Formula  Symmetry  Method  Calculated band gap [eV]
GaAl$_{2}$P$_{2}$As  #156  HSE  1.9
K$_{3}$NaF$_{4}$  #221  optB88-vdW  5.7
In$_{2}$HfCl$_{6}$  #164  DD-r2SCANH with spin-orbit coupling  4.7
BiAlBr6  C2/m  r2SCAN+D4  3.3